Zr2Te3 (P21/m)
functional: r2SCAN+rVV10
electrons per atom (filled shells, Zr 4d): 3.0
band centre from the Fermi level (filled shells, Zr 4d): -2.68 eV
electrons per atom (filled shells, Te 5s): 1.7
band centre from the Fermi level (filled shells, Te 5s): -11.76 eV
electrons per atom (filled shells, Te 5p): 4.4
band centre from the Fermi level (filled shells, Te 5p): -3.41 eV

CaNi3ZnC (P6/mmm)
functional: DFT (r2SCAN)
electrons per atom (filled shells, Ni 3d): 8.8
band centre from the Fermi level (filled shells, Ni 3d): -2.31 eV
electrons per atom (filled shells, Zn 3d): 10
band centre from the Fermi level (filled shells, Zn 3d): -7.38 eV
electrons per atom (filled shells, C 2p): 3.6
band centre from the Fermi level (filled shells, C 2p): -5.49 eV

Co3Ni12Ga (P4/mmm)
functional: DFT (r2SCAN)
electrons per atom (filled shells, Ga 4p): 2.6
band centre from the Fermi level (filled shells, Ga 4p): -4.50 eV

FeGaGe (Fddd)
functional: DFT (r2SCAN)
electrons per atom (filled shells, Fe 3d): 6.9
band centre from the Fermi level (filled shells, Fe 3d): -2.51 eV
electrons per atom (filled shells, Ga 4s): 1.2
band centre from the Fermi level (filled shells, Ga 4s): -6.34 eV
electrons per atom (filled shells, Ga 4p): 2.1
band centre from the Fermi level (filled shells, Ga 4p): -4.37 eV

Nb3TeI7 (P63mc)
functional: r2SCAN+rVV10
electrons per atom (filled shells, Nb 4d): 4.2
band centre from the valence band top (filled shells, Nb 4d): -2.01 eV
electrons per atom (filled shells, Te 5s): 1.8
band centre from the valence band top (filled shells, Te 5s): -10.78 eV
electrons per atom (filled shells, Te 5p): 4.1
band centre from the valence band top (filled shells, Te 5p): -2.37 eV

CuInZrTe2S (Cmcm)
functional: DFT (r2SCAN)
electrons per atom (filled shells, Cu 3d): 9.7
band centre from the valence band top (filled shells, Cu 3d): -2.84 eV
electrons per atom (filled shells, In 5s): 1.8
band centre from the valence band top (filled shells, In 5s): -3.77 eV
electrons per atom (filled shells, In 5p): 1.1
electrons per atom (filled shells, Zr 4d): 2.9

In7Ga5 (Pmm2)
functional: DFT (r2SCAN)
electrons per atom (filled shells, Ga 4p): 1.8
band centre from the Fermi level (filled shells, Ga 4p): -3.86 eV

MnGe2 (C2/m)
functional: DFT (r2SCAN)
electrons per atom (filled shells, Mn 3d): 5.8
band centre from the Fermi level (filled shells, Mn 3d): -2.45 eV
electrons per atom (filled shells, Ge 4s): 1.5
band centre from the Fermi level (filled shells, Ge 4s): -8.22 eV
electrons per atom (filled shells, Ge 4p): 2.7
band centre from the Fermi level (filled shells, Ge 4p): -3.47 eV

Ca2AgSn2 (C2/m)
functional: DFT (r2SCAN)
electrons per atom (filled shells, Ag 4d): 9.8
band centre from the Fermi level (filled shells, Ag 4d): -5.10 eV
electrons per atom (filled shells, Sn 5s): 1.6
band centre from the Fermi level (filled shells, Sn 5s): -7.30 eV
electrons per atom (filled shells, Sn 5p): 3.7
band centre from the Fermi level (filled shells, Sn 5p): -2.02 eV

PtCrHfO6 (P42nm)
functional: DFT (r2SCAN)
electrons per atom (filled shells, O 2p): 4.9
band centre from the valence band top (filled shells, O 2p): -3.88 eV

Sr2InTeS5 (Cmc21)
functional: r2SCAN+rVV10
electrons per atom (filled shells, In 5s): 1.0
band centre from the Fermi level (filled shells, In 5s): -7.44 eV
electrons per atom (filled shells, In 5p): 1.6
electrons per atom (filled shells, Te 5s): 1.9
band centre from the Fermi level (filled shells, Te 5s): -12.00 eV
electrons per atom (filled shells, Te 5p): 3.3

Na2CaZrO4 (P2/m)
functional: DFT (r2SCAN)
electrons per atom (filled shells, Zr 4d): 1.8
band centre from the valence band top (filled shells, Zr 4d): -2.62 eV
electrons per atom (filled shells, O 2p): 5.2
band centre from the valence band top (filled shells, O 2p): -1.53 eV

RbMnCrF6 (P312)
functional: r2SCAN+U
electrons per atom (filled shells, F 2p): 5.7
band centre from the valence band top (filled shells, F 2p): -4.12 eV

MgFe3Al9 (C2/m)
functional: DFT (r2SCAN)
electrons per atom (filled shells, Fe 3d): 7.0
band centre from the Fermi level (filled shells, Fe 3d): -2.25 eV
electrons per atom (filled shells, Al 3p): 2.3
band centre from the Fermi level (filled shells, Al 3p): -4.06 eV

CeRhGe3 (I4mm)
functional: DFT (r2SCAN)
electrons per atom (filled shells, Ge 4s): 1.4
band centre from the Fermi level (filled shells, Ge 4s): -8.73 eV
electrons per atom (filled shells, Ge 4p): 2.6
band centre from the Fermi level (filled shells, Ge 4p): -3.55 eV

Pu4C2Cl5 (Immm)
functional: DFT (r2SCAN)
electrons per atom (filled shells, Cl 3p): 5.2
band centre from the Fermi level (filled shells, Cl 3p): -5.82 eV

CeOI2 (R3m)
functional: r2SCAN+rVV10
electrons per atom (filled shells, Ce 5d): 1.6
band centre from the valence band top (filled shells, Ce 5d): -3.46 eV
electrons per atom (filled shells, Ce 4f): 1.0
band centre from the valence band top (filled shells, Ce 4f): -1.87 eV
electrons per atom (filled shells, O 2p): 4.6
band centre from the valence band top (filled shells, O 2p): -3.63 eV

C4H5O3F3 (C2)
functional: r2SCAN+rVV10
electrons per atom (filled shells, F 2p): 5.3
band centre from the valence band top (filled shells, F 2p): -5.01 eV

LaMg2PtGe (I4mm)
functional: DFT (r2SCAN)
electrons per atom (filled shells, Ge 4s): 1.5
band centre from the Fermi level (filled shells, Ge 4s): -8.40 eV
electrons per atom (filled shells, Ge 4p): 3.6
band centre from the Fermi level (filled shells, Ge 4p): -2.15 eV

Ra2ZnBi2 (Ibam)
functional: r2SCAN+rVV10
electrons per atom (filled shells, Zn 3d): 10
band centre from the valence band top (filled shells, Zn 3d): -7.23 eV
electrons per atom (filled shells, Bi 6s): 1.9
band centre from the valence band top (filled shells, Bi 6s): -10.11 eV
electrons per atom (filled shells, Bi 6p): 4.8
band centre from the valence band top (filled shells, Bi 6p): -1.49 eV

BaMgZnIn2 (I-4m2)
functional: DFT (r2SCAN)
electrons per atom (filled shells, In 5p): 3.2
band centre from the Fermi level (filled shells, In 5p): -1.74 eV

BaZrWO6 (P-31c)
functional: DFT (r2SCAN)
electrons per atom (filled shells, Ba 5p): 5.9
band centre from the valence band top (filled shells, Ba 5p): -10.08 eV
electrons per atom (filled shells, Zr 4d): 1.7
band centre from the valence band top (filled shells, Zr 4d): -3.00 eV
electrons per atom (filled shells, W 5d): 3.0
band centre from the valence band top (filled shells, W 5d): -4.09 eV

Y2GaAl2 (C2/m)
functional: DFT (r2SCAN)
electrons per atom (filled shells, Al 3p): 2.2
band centre from the Fermi level (filled shells, Al 3p): -2.48 eV

KHf2Te4 (C2/m)
functional: r2SCAN+rVV10
electrons per atom (filled shells, K 3p): 6.0
band centre from the Fermi level (filled shells, K 3p): -15.44 eV
electrons per atom (filled shells, Hf 5d): 2.9
electrons per atom (filled shells, Te 5s): 1.8
band centre from the Fermi level (filled shells, Te 5s): -11.83 eV
electrons per atom (filled shells, Te 5p): 4.5

C26H37ClO6SSi (P1)
functional: r2SCAN+rVV10
electrons per atom (filled shells, H 1s): 0.7
band centre from the valence band top (filled shells, H 1s): -5.03 eV
electrons per atom (filled shells, Si 3p): 1.5
band centre from the valence band top (filled shells, Si 3p): -3.37 eV
electrons per atom (filled shells, C 2p): 2.9
band centre from the valence band top (filled shells, C 2p): -4.74 eV

alpha-manganese monoarsenide (P63/mmc)
functional: DFT (r2SCAN)
electrons per atom (filled shells, Mn 3d): 5.5
band centre from the Fermi level (filled shells, Mn 3d): -3.46 eV
electrons per atom (filled shells, As 4s): 1.8
band centre from the Fermi level (filled shells, As 4s): -11.51 eV
electrons per atom (filled shells, As 4p): 4.0
band centre from the Fermi level (filled shells, As 4p): -3.65 eV

RuP3O9 (P-1)
functional: DFT (r2SCAN)
electrons per atom (filled shells, Ru 4d): 6.2
band centre from the valence band top (filled shells, Ru 4d): -2.24 eV
electrons per atom (filled shells, P 3p): 1.0
band centre from the valence band top (filled shells, P 3p): -7.77 eV
electrons per atom (filled shells, O 2p): 4.7
band centre from the valence band top (filled shells, O 2p): -5.47 eV

ScNi2Zn (I4/mmm)
functional: DFT (r2SCAN)
electrons per atom (filled shells, Sc 3d): 2.1
band centre from the Fermi level (filled shells, Sc 3d): -2.45 eV
electrons per atom (filled shells, Ni 3d): 8.9
band centre from the Fermi level (filled shells, Ni 3d): -1.94 eV
electrons per atom (filled shells, Zn 3d): 9.9
band centre from the Fermi level (filled shells, Zn 3d): -7.17 eV

Heusler YbNi2Sn
functional: DFT (r2SCAN)
electrons per atom (filled shells, Yb 5d): 2.5
band centre from the Fermi level (filled shells, Yb 5d): -3.41 eV
electrons per atom (filled shells, Yb 4f): 13.5
band centre from the Fermi level (filled shells, Yb 4f): -0.77 eV
electrons per atom (filled shells, Ni 3d): 8.9
band centre from the Fermi level (filled shells, Ni 3d): -1.64 eV

LiCe4Ge4 (Pnma)
functional: DFT (r2SCAN)
electrons per atom (filled shells, Ce 5d): 2.1
band centre from the Fermi level (filled shells, Ce 5d): -2.12 eV
electrons per atom (filled shells, Ce 4f): 1.1
band centre from the Fermi level (filled shells, Ce 4f): -0.45 eV
electrons per atom (filled shells, Ge 4s): 1.4
band centre from the Fermi level (filled shells, Ge 4s): -8.11 eV

BaAg2AuIn (Imm2)
functional: DFT (r2SCAN)
electrons per atom (filled shells, Ba 5p): 6.0
band centre from the Fermi level (filled shells, Ba 5p): -13.79 eV
electrons per atom (filled shells, Ag 4d): 9.9
band centre from the Fermi level (filled shells, Ag 4d): -4.81 eV
electrons per atom (filled shells, Au 5d): 9.7
band centre from the Fermi level (filled shells, Au 5d): -4.51 eV

RhPtSn4 (P4/mmm)
functional: DFT (r2SCAN)
electrons per atom (filled shells, Rh 4d): 8.5
band centre from the Fermi level (filled shells, Rh 4d): -2.81 eV
electrons per atom (filled shells, Pt 5d): 9.0
band centre from the Fermi level (filled shells, Pt 5d): -4.06 eV
electrons per atom (filled shells, Sn 5s): 1.4
band centre from the Fermi level (filled shells, Sn 5s): -7.77 eV